Computed values

Within r2SCAN+U, KNaFeSi4O10 (No. 2) is found to have a mean spins with what they induce (Fe) of 4 μB.
Ti2Ni12P7 (No. 174) was studied in r²SCAN, where its mean interband ε2 from 800 to 2500 nm equals 45.